Simulation summary

Crystal & Space group & System & Functional & Remark & Result \\
\hline
cubic SnPtTa6 & Pm-3 & - & DFT-r2SCAN & - & permittivity at 633 nm (ε1) -2.8; permittivity at 633 nm (ε2) 38 \\
monoclinic CrZn2K2Se4 & C2/m & - & r2SCAN+rVV10 & - & nearest neighbours (Zn–Se) 2.42 Å; nearest neighbours (Cr–Se) 2.60 Å; nearest neighbours (K–Se) 3.30 Å \\
FeZrF6 & Immm & - & r2SCAN+U & - & mean Bader basin volume (Fe) 9.6 Å³; mean Bader basin volume (Zr) 9.9 Å³; mean Bader basin volume (F) 16.6 Å³ \\
orthorhombic AgCu5Pt4 & Pmmm & - & DFT-r2SCAN & - & plasma frequency 5.90 eV; rms Fermi velocity 5.98 ×10⁵ m/s; resistivity times mean free path 9.46 ×10⁻¹⁶ Ω m²; lowest plasma frequency 5.14 eV; highest plasma frequency 6.76 eV; resistivity times mean free path along best axis 6.47 ×10⁻¹⁶ Ω m² \\
orthorhombic AlHg2CuTe4 & Pmn21 & - & DFT-PBEsol & - & median energy of the optical transitions 3.158 eV \\
K2NiF4-type Ca2SiO4 & I4/mmm & +1.5% shear strain between [001] and [100] & MACE-MPA-0 (machine-learned potential) & without LO-TO splitting & highest zone-center phonon 689 cm-1 \\
Ca2MnGaS5 & Cmc21 & - & r2SCAN shifted to the HSE06 gap & - & calculated onset above band gap 0.73 eV; onset of direct absorption at 10 per μm 1.71 eV; direct absorption at 589 nm 17 per μm; efficiency of an ideal solar cell 0.5 μm thick by direct absorption 15.6 % \\
orthorhombic MnLuCsO3 & Cmcm & - & r2SCAN+U & - & magnetic moment 0.0 μB/atom \\